When Mo3Zn2O8 (11-20) in P63mc, #186 (terminated by O over a half-occupied layer of O and Mo, from the bulk band edges) is calculated with HSE06, the surface IP is 6.29 eV. Experiment gives Mo3Zn2O8 (P63mc) a surface ionisation energy of 6.3 eV (polycrystalline film, UPS).
When Bi2Pb2Se5 in P-3m1, #164 is calculated with r²SCAN+rVV10, the distance between the nearest bismuth and selenium atoms is 2.86 Å and the distance between the nearest lead and selenium atoms is 3.04 Å.
We ran r²SCAN on the 193Ir nuclear gamma resonance (NGR) spectrum of In3AuIr2Y3 in P-62m, #189 and found that its iridium isomer shift referenced to metallic iridium is 1.00 mm/s.
We ran r²SCAN on AuCaSi in Pnma, #62 and found that its interband contribution to ε_2 at 3 eV is 13 and its interband contribution to ε_2 at 5 eV is 6.0.
We ran r²SCAN+rVV10 with HSE06 band edges on the point defect Mg_In in InBr3 in R-3, #148 (remark: further charges may be stable) and found that its transition level ε(0/−) measured from the VBM is 1.43 eV and its transition level ε(0/−) measured down from the CBM is 2.38 eV.
When MnY2SbO7 in Imma, #74 is calculated with r²SCAN+U and HSE06, the total (electronic + ionic) dielectric constant is 18.0.
When GaPdCaSr in Amm2, #38 is calculated with r²SCAN, the C11 is 62.3 GPa, the C12 is 27.4 GPa, the C13 is 20.9 GPa, the C22 is 51.6 GPa, the C23 is 28.0 GPa and the C33 is 44.8 GPa.
We ran r²SCAN on In2Y2S in R-3m, #166 and found that its ΔE_f is -1.06 eV atom⁻¹.
We ran optPBE-vdW on AlGa2P2As in P-3m1, #164 (at 6 GPa) and found that its electronic density of states near the Fermi level (within about 0.2 eV) is 0.422 states/eV per atom.
We ran r²SCAN + spin-orbit coupling on n-type conduction in Ga2InAs3 in Cc, #9 (remark: The undoped crystal's own electrons and holes change the coefficient by 10 μV/K or more up to 10¹⁸ per cm³ at 900 K, and the second set's often at heavier doping and lower temperature too. Those values hang on the gap, and on giving electrons and holes the same relaxation time. r2SCAN usually makes a gap too narrow. HSE06 gives these bands a gap of 0.91 eV) and found that its maximum PF/τ at 600 K with a Seebeck coefficient of at least 100 μV/K in magnitude is 2.1 ×10¹⁰ W/(m K² s).
When the point defect N_O in Zr3GeO8 in I-42m, #121 (site 8i at 0.21 0.21 0.41) is calculated with r²SCAN with HSE06 band edges (remark: further charges may be stable), the FWHM at 300 K of the luminescence from electron capture by a centre of charge 0 is 0.71 eV.
We ran r²SCAN on Tutton salt K2Cu(SeO4)2·6H2O and found that its modulus of rigidity is 10.6 GPa, its tensile modulus is 27.8 GPa, its Poisson's coefficient ν is 0.32, its theoretical density is 2.59 g/cm3, its hydrostatic bulk modulus is 24.7 GPa and its elastic anisotropy index Aᵁ is 0.45.
When Zr2Hf4Mg3 in P-1, #2 (at 4 GPa) is calculated with PBEsol (remark: without LO-TO splitting), the highest optical phonon frequency at Γ is 267 cm⁻¹.
We ran PBEsol on Cu4Tl3NaTe2O12 in C2/m, #12 (remark: not the ground state) and found that its largest local magnetic moment (spin contribution) is 0.579 Bohr magnetons.
When the (Ag_Zn–S_O) defect complex in wurtzite ZnO is calculated with PBE0 (remark: Ag_Zn–S_O(+5) can rearrange into a lower defect; Ag_Zn–S_O(+5) has rearranged away from the named sites; the host may rearrange around Ag_Zn–S_O(+5); Ag_Zn–S_O(+5) may not be converged), the transition level ε(5+/3+) measured from the VBM is 1.09 eV.
We ran r²SCAN+U on NiTl2Cl3F in Immm, #71 and found that its E_hull is 30 meV/atom, its theoretical density is 5.95 g/cm3 and its formation energy with SOC is -1.308 eV atom⁻¹.
When In2Tl2Br5Cl in P1, #1 is calculated with r²SCAN, the bulk modulus B is 15 GPa.
We ran r²SCAN on AlNi2La2 in Immm, #71 and found that its magnitude of the Ni quadrupole coupling constant is 23.1 MHz, its Ni NQR frequency ν_NQR (highest line) is 11.6 MHz, its V_zz(Al) is 1.37 ×10²¹ V/m², its EFG asymmetry parameter η at the Al site is 0.75, its magnitude of the Al quadrupole coupling constant is 4.85 MHz and its Al NQR frequency ν_NQR (highest line) is 1.34 MHz.
We ran r²SCAN+U on Rb14Fe17O32 in R32 and found that its maximum magnetic moment on an individual atom is 3.67 Bohr magnetons, its magnetization is 0.04 T and its energy of the lowest non-ferromagnetic order relative to the ferromagnetic state is -328 meV per magnetic atom.
We ran r²SCAN and r²SCAN+rVV10 on CuCd2GaSe4 in I-42m and found that its highest longitudinal-optic (LO) polar mode frequency is 250 cm⁻¹.
When Cu2MgSiSSe3 in P1, #1 (P1 order with 50% unlike pairs) is calculated with GW (G0W0 from HSE06), the calculated band gap E_g is 2.12 eV.
When CaWO4 (001) with a CdCN2 (01-12) overlayer is calculated with r²SCAN+rVV10 with HSE06 band edges, the hole barrier from CdCN2 into CaWO4 is 2.67 eV and the electron barrier from CaWO4 into CdCN2 is 0.687 eV.
We ran HSE06 with independent particles on Na3LuAt6 in C2/m (wavelength: 193) and found that its HSE06 absorption coefficient at 193 nm is 78.13 per μm, its HSE06 high-frequency dielectric constant in the independent-particle approximation is 4.08 and its V_d (HSE06 bands) is 16.0.
We ran RPA@r²SCAN on AuSc2Si3 in P-6m2, #187 (remark: doubtful: it includes the strain energy of another functional's geometry) and found that its ΔE_f is -0.48 eV atom⁻¹.